Calculated properties

BaBi2Te4 [Cmcm] was studied in r2SCAN+rVV10, where its elastic shear modulus equals 15.7 GPa, its Young's modulus of elasticity equals 41.7 GPa, its lateral contraction ratio ν equals 0.33, its crystallographic density D_x equals 6.82 g/cm³, its inverse volume compressibility equals 40.5 GPa and its universal elastic anisotropy index equals 1.2.